Calculated properties

r2SCAN+rVV10 gives ZrCoNiZn in F-43m a unit cell volume of 215.7 Å³, a number of atoms in the cell of 16 and a volume per atom of 13.48 Å³.
r2SCAN predicts that cubic NiCu7 in Fm-3m, #225 has a cell volume V (Z = 4) of 359.4 Å³.
r2SCAN+rVV10 predicts that stannite-type Cu2CdSnS4 has a volume of the unit cell (Z = 2) of 334.6 Å³ and a volume per atom of 20.91 Å³.
r2SCAN gives cubic NaFeCr4S8 in F-43m, #216 a unit cell volume (56 atoms) of 1048 Å³.
r2SCAN+D4 predicts that tetragonal Bi2OTeS in P4/nmm, #129 has a conventional cell volume (Z = 2) of 246.0 Å³ and a volume per atom of 24.60 Å³.
r2SCAN gives C15 HfZn2 in Fd-3m, #227 a unit cell volume of 386.0 Å³ and a number of atoms in the cell of 24.
r2SCAN+rVV10 predicts that rhombohedral LiCrVTe3 in R-3, #148 has a conventional cell volume (hexagonal axes, Z = 6) of 824.0 Å³.
r2SCAN gives cubic YAu5 in F-43m, #216 a unit cell volume (24 atoms) of 466.8 Å³.
r2SCAN+rVV10 predicts that HoY3O6 in Ia-3 has a unit-cell volume of 1181 Å³ and a number of atoms in the cell of 80.
HSE06 gives CuO2 in Pbca a cell volume (12 atoms) of 120.8 Å³.
PET-OMAD-S (machine-learned potential) predicts that rock-salt RbCl in Fm-3m, #225 has a cell volume V of 280.1 Å³ and a number of atoms in the cell of 8.
MS1 gives tetragonal Ti2TaVN2 in P4mm, #99 a unit cell volume of 71.45 Å³ and a number of formula units Z of 1.
PET-OMAD-S+D3(BJ) (machine-learned potential) predicts that trigonal MoSeS in P-3m1, #164 has a volume of the conventional unit cell of 209.1 Å³ and a number of atoms in the cell of 12.
HSE06 gives rhombohedral HfSeCl2 in R3m, #160 a cell volume V (hexagonal axes) of 242.1 Å³, a number of atoms in the cell of 12 and a volume per atom of 20.18 Å³.
HSE06+D3 predicts that rhombohedral LuF3 in R-3, #148 has a unit-cell volume (hexagonal axes, Z = 6) of 418.3 Å³.
r2SCAN gives trigonal GaAl(PO4)2 in P3121, #152 a unit-cell volume of 463.3 Å³ and a number of formula units Z of 3.
r2SCAN gives orthorhombic ScInN in Pmmn, #59 a volume of the conventional unit cell (Z = 26) of 1275 Å³.
HSE06 predicts that BaTiSe3 in P4mm has a volume of the unit cell (5 atoms) of 129.3 Å³ and a volume per atom of 25.86 Å³.
HSE12 predicts that orthorhombic Ti2CoPd in Cmmm, #65 has a unit cell volume of 111.4 Å³ and a number of formula units Z of 2.
r2SCAN predicts that rhombohedral KOsF6 in R-3, #148 has a unit cell volume (hexagonal axes) of 351.6 Å³ and a number of atoms in the cell of 24.
r2SCAN predicts that tetragonal CaYAu2 in P4/mmm, #123 has a cell volume V of 93.72 Å³ and a number of formula units Z of 1.
r2SCAN gives Ni3Al in I4/mmm a cell volume V of 87.97 Å³ and a number of atoms in the cell of 8.
PBEsol gives triclinic Sn2SiGeO8 in P1, #1 a cell volume V (12 atoms) of 173.7 Å³ and a volume per atom of 14.47 Å³.
PBE+U gives cubic NaCr7O12 in Im-3, #204 a volume of the unit cell of 411.6 Å³, a number of atoms in the cell of 40 and a volume per atom of 10.29 Å³.
r2SCAN predicts that orthorhombic Na3SF in Pnma, #62 has a unit cell volume of 346.0 Å³ and a number of formula units Z of 4.
LDA gives trigonal ZnH2CdO2Cl2 in P3m1, #156 a conventional cell volume of 104.1 Å³ and a number of atoms in the cell of 8.
OFR2 gives cubic WPt7 in Fm-3m, #225 a cell volume (32 atoms) of 484.7 Å³.
r2SCAN+rVV10 gives monoclinic KTaCl6 in C2/c, #15 a volume of the conventional unit cell of 830.1 Å³ and a number of formula units Z of 4.
r2SCAN gives Zr15O8 in P31m a volume of the conventional unit cell of 1107 Å³ and a number of atoms in the cell of 69.
r2SCAN+U predicts that Li2VO3 in Fddd has a unit cell volume of 817.0 Å³ and a number of formula units Z of 16.
MACE-MPA-0 (machine-learned potential) gives Mg2Zn3O5 in R3m a unit cell volume (hexagonal axes) of 369.7 Å³ and a number of formula units Z of 3.
PET-OMat-S (machine-learned potential) predicts that monoclinic Co2SbAsS2 in P21, #4 has a unit cell volume of 187.1 Å³, a number of atoms in the cell of 12 and a volume per atom of 15.59 Å³.